r²SCAN predicts that Ir₃Zr₇ [No. 186] has a states at the Fermi level per eV per atom of its element (Zr 4d) of 0.89 and a states at the Fermi level per eV per atom of its element (Ir 5d) of 0.24.

r²SCAN gives Ru₂Mg₂Si [No. 127] a states at the Fermi level per eV per atom of its element (Ru 4d) of 1.18 and a states at the Fermi level per eV per atom of its element (Si 3p) of 0.10.

r²SCAN predicts that Sr2Rh3PtAs4 [P-4m2] has a states at the Fermi level per eV per atom of its element (Sr 4d) of 0.34, a states at the Fermi level per eV per atom of its element (Rh 4d) of 0.76, a states at the Fermi level per eV per atom of its element (Pt 5d) of 0.59, a states at the Fermi level per eV per atom of its element (As 4s) of 0.052 and a states at the Fermi level per eV per atom of its element (As 4p) of 0.40.

r2SCAN+U+rVV10 gives Mn₃CuI₈ [No. 12] a states at the Fermi level per eV per atom of its element (Cu 3d) of 0.73, a states at the Fermi level per eV per atom of its element (Mn 3d) of 0.024 and a states at the Fermi level per eV per atom of its element (I 5p) of 0.24.

r²SCAN predicts that CuRh₄Nb₅ [No. 123] has a states at the Fermi level per eV per atom of its element (Nb 4d) of 1.08, a states at the Fermi level per eV per atom of its element (Rh 4d) of 0.44 and a states at the Fermi level per eV per atom of its element (Cu 3d) of 0.22.

r²SCAN gives GaRh₂Sr [No. 166] a states at the Fermi level per eV per atom of its element (Sr 4d) of 0.25, a states at the Fermi level per eV per atom of its element (Rh 4d) of 0.60, a states at the Fermi level per eV per atom of its element (Ga 4s) of 0.060 and a states at the Fermi level per eV per atom of its element (Ga 4p) of 0.33.

r²SCAN predicts that GaAu₂Ca₆ [No. 69] has a states at the Fermi level per eV per atom of its element (Ca 3d) of 0.43, a states at the Fermi level per eV per atom of its element (Au 5d) of 0.043, a states at the Fermi level per eV per atom of its element (Ga 4s) of 0.039 and a states at the Fermi level per eV per atom of its element (Ga 4p) of 0.49.

r²SCAN gives Ti2ZnGa3 [Cmmm] a states at the Fermi level per eV per atom of its element (Ti 3d) of 0.93, a states at the Fermi level per eV per atom of its element (Zn 3d) of 0.012, a states at the Fermi level per eV per atom of its element (Ga 4s) of 0.015 and a states at the Fermi level per eV per atom of its element (Ga 4p) of 0.15.

r²SCAN predicts that NiYGe [No. 62] has a states at the Fermi level per eV per atom of its element (Y 4d) of 0.49, a states at the Fermi level per eV per atom of its element (Ni 3d) of 0.61, a states at the Fermi level per eV per atom of its element (Ge 4s) of 0.019 and a states at the Fermi level per eV per atom of its element (Ge 4p) of 0.41.

r²SCAN predicts that Fe₂MgLa₆ [No. 71] has a states at the Fermi level per eV per atom of its element (La 5d) of 0.79, a states at the Fermi level per eV per atom of its element (La 4f) of 0.088 and a states at the Fermi level per eV per atom of its element (Fe 3d) of 0.56.

r²SCAN gives Al₂CuPt [No. 225] a states at the Fermi level per eV per atom of its element (Pt 5d) of 0.12, a states at the Fermi level per eV per atom of its element (Cu 3d) of 0.068 and a states at the Fermi level per eV per atom of its element (Al 3p) of 0.22.

r²SCAN predicts that Ga₃PdRhSc₃Ge [No. 174] has a states at the Fermi level per eV per atom of its element (Sc 3d) of 0.62, a states at the Fermi level per eV per atom of its element (Rh 4d) of 0.30, a states at the Fermi level per eV per atom of its element (Pd 4d) of 0.11, a states at the Fermi level per eV per atom of its element (Ga 4s) of 0.025, a states at the Fermi level per eV per atom of its element (Ga 4p) of 0.37 and a states at the Fermi level per eV per atom of its element (Ge 4s) of 0.008.

r²SCAN predicts that beta-AlLi [No. 227] has a states at the Fermi level per eV per atom of its element (Al 3p) of 0.13.

r²SCAN predicts that RuCaB [No. 187] has a states at the Fermi level per eV per atom of its element (Ca 3d) of 0.16, a states at the Fermi level per eV per atom of its element (Ru 4d) of 0.41 and a states at the Fermi level per eV per atom of its element (B 2p) of 0.20.

r²SCAN predicts that In3Sn4 [I4/mmm] has a states at the Fermi level per eV per atom of its element (In 5s) of 0.13, a states at the Fermi level per eV per atom of its element (In 5p) of 0.30, a states at the Fermi level per eV per atom of its element (Sn 5s) of 0.089 and a states at the Fermi level per eV per atom of its element (Sn 5p) of 0.40.

r²SCAN predicts that PtRh₂Sc₅ [No. 140] has a states at the Fermi level per eV per atom of its element (Sc 3d) of 1.00, a states at the Fermi level per eV per atom of its element (Rh 4d) of 0.19 and a states at the Fermi level per eV per atom of its element (Pt 5d) of 0.18.

r²SCAN predicts that Pu₂CeLiS₄ [No. 10] has a states at the Fermi level per eV per atom of its element (Ce 5d) of 0.25, a states at the Fermi level per eV per atom of its element (Ce 4f) of 0.25, a states at the Fermi level per eV per atom of its element (Pu 6d) of 0.17, a states at the Fermi level per eV per atom of its element (Pu 5f) of 1.34 and a states at the Fermi level per eV per atom of its element (S 3p) of 0.044.

r²SCAN gives Ag₄MgY₅ [No. 123] a states at the Fermi level per eV per atom of its element (Y 4d) of 0.96 and a states at the Fermi level per eV per atom of its element (Ag 4d) of 0.060.

r²SCAN gives Au₅Sc [No. 189] a states at the Fermi level per eV per atom of its element (Sc 3d) of 1.45 and a states at the Fermi level per eV per atom of its element (Au 5d) of 0.080.

r²SCAN predicts that ZrTiSn [I4/mmm] has a states at the Fermi level per eV per atom of its element (Zr 4d) of 0.75, a states at the Fermi level per eV per atom of its element (Ti 3d) of 0.67, a states at the Fermi level per eV per atom of its element (Sn 5s) of 0.003 and a states at the Fermi level per eV per atom of its element (Sn 5p) of 0.081.

r²SCAN predicts that Ni₃CoMn₄Ge₄ [No. 6] has a states at the Fermi level per eV per atom of its element (Mn 3d) of 0.39, a states at the Fermi level per eV per atom of its element (Co 3d) of 0.58, a states at the Fermi level per eV per atom of its element (Ni 3d) of 0.37, a states at the Fermi level per eV per atom of its element (Ge 4s) of 0.027 and a states at the Fermi level per eV per atom of its element (Ge 4p) of 0.24.

r²SCAN gives Pd₂NiHf [No. 123] a states at the Fermi level per eV per atom of its element (Hf 5d) of 0.11, a states at the Fermi level per eV per atom of its element (Ni 3d) of 0.069 and a states at the Fermi level per eV per atom of its element (Pd 4d) of 0.026.

r²SCAN gives NbRh5Pt6 [Immm] a states at the Fermi level per eV per atom of its element (Nb 4d) of 0.42, a states at the Fermi level per eV per atom of its element (Rh 4d) of 1.56 and a states at the Fermi level per eV per atom of its element (Pt 5d) of 0.97.

r²SCAN gives Zn₂CuPt [No. 59] a states at the Fermi level per eV per atom of its element (Pt 5d) of 0.24, a states at the Fermi level per eV per atom of its element (Cu 3d) of 0.11 and a states at the Fermi level per eV per atom of its element (Zn 3d) of 0.008.

r²SCAN predicts that BiPt₄La₂Sb₃ [No. 115] has a states at the Fermi level per eV per atom of its element (Sb 5p) of 0.25.

r²SCAN gives Sn₅Ga₃ [No. 65] a states at the Fermi level per eV per atom of its element (Ga 4s) of 0.12, a states at the Fermi level per eV per atom of its element (Ga 4p) of 0.28, a states at the Fermi level per eV per atom of its element (Sn 5s) of 0.083 and a states at the Fermi level per eV per atom of its element (Sn 5p) of 0.38.

r²SCAN predicts that Pt₆MnSb [No. 123] has a states at the Fermi level per eV per atom of its element (Mn 3d) of 0.093, a states at the Fermi level per eV per atom of its element (Pt 5d) of 0.56, a states at the Fermi level per eV per atom of its element (Sb 5s) of 0.008 and a states at the Fermi level per eV per atom of its element (Sb 5p) of 0.089.

r²SCAN gives Pt₂Ni₃Fe₃ [No. 47] a states at the Fermi level per eV per atom of its element (Fe 3d) of 0.44, a states at the Fermi level per eV per atom of its element (Ni 3d) of 0.41 and a states at the Fermi level per eV per atom of its element (Pt 5d) of 0.17.

r²SCAN predicts that Al₁₆Rh₇Zr₆ [No. 225] has a states at the Fermi level per eV per atom of its element (Zr 4d) of 0.97, a states at the Fermi level per eV per atom of its element (Rh 4d) of 0.43 and a states at the Fermi level per eV per atom of its element (Al 3p) of 0.25.

r2SCAN+rVV10 gives Bi₈Pt₃Ca₄ [No. 115] a states at the Fermi level per eV per atom of its element (Ca 3d) of 0.33, a states at the Fermi level per eV per atom of its element (Pt 5d) of 0.35, a states at the Fermi level per eV per atom of its element (Bi 6s) of 0.022 and a states at the Fermi level per eV per atom of its element (Bi 6p) of 0.57.

r²SCAN gives InTcPa [No. 12] a states at the Fermi level per eV per atom of its element (Pa 6d) of 0.32, a states at the Fermi level per eV per atom of its element (Pa 5f) of 0.67, a states at the Fermi level per eV per atom of its element (Tc 4d) of 0.36, a states at the Fermi level per eV per atom of its element (In 5s) of 0.046 and a states at the Fermi level per eV per atom of its element (In 5p) of 0.18.

r²SCAN predicts that Ni₄YB [No. 191] has a states at the Fermi level per eV per atom of its element (Y 4d) of 0.28, a states at the Fermi level per eV per atom of its element (Ni 3d) of 0.35 and a states at the Fermi level per eV per atom of its element (B 2p) of 0.22.